At the PBEsol level, Al2 Ge1 Li2 Si1 (space group P4̄m2) shows an isotropically averaged linear thermal expansion coefficient (TEC) at 300 K of 12.31 ppm/°C, a Gruneisen gamma at 300 K of 1.145, a constant-pressure heat capacity at 300 K of 130.20 J/(mol K) and a standard entropy at 298.15 K of 134.22 J/(mol K).
According to r2SCAN, Ir2 Mo2 Ni5 (space group P1̄) has an E_hull of 89 meV atom⁻¹, a cohesive energy of the solid of 5.49 eV atom⁻¹, a DOS(E_F) of 0.85 per eV per atom, a bare Sommerfeld coefficient of 18.09 mJ/(mol K²), a theoretical density of 12.88 g/cm³ and a formation energy per atom including spin-orbit coupling of -0.070 eV atom⁻¹.
At the r2SCAN+U level, RbCr3F9 (space group P6/mmm) shows an E_hull of 3 meV atom⁻¹, a DOS(E_F) of 0.10 per eV per atom, a bare Sommerfeld coefficient of 3.1 mJ/(mol K²) and a theoretical density of 3.67 g/cm³.
At the r2SCAN level, In2 Ir3 Ta1 (space group P4/mmm) shows an E_hull of 173 meV atom⁻¹, a cohesive energy of the solid of 6.04 eV atom⁻¹, a DOS(E_F) of 0.54 per eV per atom, a bare Sommerfeld coefficient of 7.62 mJ/(mol K²), a theoretical density of 16.54 g/cm³ and a formation energy per atom including spin-orbit coupling of -0.340 eV atom⁻¹.